Simulation summary

Task: estimate the HSE06+D3 result for As4S3 in Pnma.
Answer: unit cell volume (Z = 4) 670.9 Å³